Calculated properties

Formula  Functional  Remark  Result  measured
CoSi/SiGe(001) stack  r2SCAN with HSE06 band edges  -  Schottky barrier height for electrons 0.811 eV; Schottky barrier height for holes 0.223 eV  -
Au(111)/anatase-type TiO<sub>2</sub>(101)  r2SCAN+rVV10 with HSE06 band edges  -  Schottky barrier height for electrons 0.37 eV  Au on TiO2: Schottky barrier for electrons 1 eV (film, approximate, air pressure lowered to 40 mbar, current-voltage)
EuSi<sub>2</sub>/Si(001) stack  r2SCAN with HSE06 band edges  -  Schottky barrier height for electrons 0.505 eV; Schottky barrier height for holes 0.614 eV  -
arsenene monolayer/IrTe<sub>2</sub> interface  r2SCAN+rVV10 with HSE06 band edges  this method failed a lab check: a barrier's change between two contacts, against spectra  Schottky barrier height for electrons 0.961 eV; Schottky barrier height for holes 1.143 eV  -
face-centered cubic Pt(110)/hexagonal YSF(10-10) interface  r2SCAN+rVV10 with HSE06 band edges  this method failed a lab check: a barrier's change between two metals on one substrate  Schottky barrier height for electrons 1.26 eV; Schottky barrier height for holes 2.28 eV  -
Hf<sub>2</sub>Au/ZnTe(110) stack  r2SCAN with HSE06 band edges  this method failed its lab check  Schottky barrier height for electrons 0.84 eV; Schottky barrier height for holes 1.12 eV  -
tetragonal FePt(001)/orthorhombic Bi<sub>2</sub>SiO<sub>5</sub>(100) interface  r2SCAN+rVV10 with HSE06 band edges  this method failed a lab check: a barrier's change between two metals on one substrate  Schottky barrier height for electrons 1.36 eV; Schottky barrier height for holes 2.37 eV  -
ErPt2 on 6H-SiC(0001)  r2SCAN with HSE06 band edges  this method failed its lab check; 4f levels left out  Schottky barrier height for electrons 1.35 eV; Schottky barrier height for holes 1.56 eV  -
Fe3Ga on 3C-SiC(001)  r2SCAN with HSE06 band edges  this method failed its lab check  Schottky barrier height for electrons 0.46 eV; Schottky barrier height for holes 1.76 eV  -
Fm-3m ZrN(100) on Fm-3m LiI(100), fit 2  r2SCAN+rVV10 with HSE06 band edges  this method failed a lab check: a barrier's change between two metals on one substrate  Schottky barrier height for electrons 0.914 eV; Schottky barrier height for holes 4.05 eV  -
cubic Ir(111)/trigonal SrMg<sub>2</sub>N<sub>2</sub>(0001) interface  r2SCAN+rVV10 with HSE06 band edges  this method failed a lab check: a barrier's change between two metals on one substrate  Schottky barrier height for electrons 2.11 eV; Schottky barrier height for holes 0.838 eV  -
AuAl<sub>2</sub>/InAlAs<sub>2</sub>(110) stack  r2SCAN with HSE06 band edges  this method failed a lab check: a barrier's change between two contacts on one III–V crystal; this method failed a lab check: a barrier's change between two nitrides or other such compounds on Si or Ge  Schottky barrier height for electrons 0.469 eV; Schottky barrier height for holes 0.891 eV  -
NbN/Ge(111) stack  r2SCAN with HSE06 band edges  this method failed its lab check  Schottky barrier height for electrons 0.58 eV; Schottky barrier height for holes 0.07 eV  -
Fm-3m Pt(111) on R-3c Al2O3(11-23), fit 2  r2SCAN+rVV10 with HSE06 band edges  this method failed a lab check: a barrier's change between two metals on one substrate  Schottky barrier height for electrons 4.91 eV; Schottky barrier height for holes 3.28 eV  -
ErSi/BP(110) stack  r2SCAN with HSE06 band edges  this method failed a lab check: a barrier's change between two contacts on one III–V crystal; this method failed a lab check: a barrier's change between two nitrides or other such compounds on Si or Ge; 4f levels left out  Schottky barrier height for electrons 1.37 eV; Schottky barrier height for holes 0.581 eV  -
cubic FeCo(110)/cubic CdS(110) interface  r2SCAN+rVV10 with HSE06 band edges  this method failed a lab check: a barrier's change between two metals on one substrate  Schottky barrier height for electrons -0.201 eV; Schottky barrier height for holes 2.31 eV  -